- RuPdGe2 in P21: DFT-PBE cell volume V 120.8 Å³, number of atoms in the cell 8
- ScNaSSe in R3m: DFT-PBEsol cell volume V (hexagonal axes, Z = 3) 280.3 Å³
- CoVO4 in Cmmm: DFT-PBEsol cell volume V (12 atoms) 107.8 Å³, volume per atom 8.981 Å³
- Ca$_{2}$ScVO$_{6}$ in No. 87: DFT (LDA) cell volume V 218.5 Å³, number of atoms in the cell 20, volume per atom 10.92 Å³
- Rb$_{2}$KInI$_{4}$ in No. 10: PET-OMat-S (machine-learned potential) cell volume V (8 atoms) 390.4 Å³
- Be2Zn3Se3Te2 in Cm: PET-OMAD-S+D3(BJ) (machine-learned potential) cell volume V (20 atoms) 426.6 Å³
- ThI3Cl in P-1, no. 2: r²SCAN+rVV10 cell volume V 364.0 Å³, number of atoms in the cell 10
- La$_{3}$BiO$_{6}$ in No. 148: DFT (r2SCAN) cell volume V (hexagonal axes) 1088 Å³, number of formula units Z 6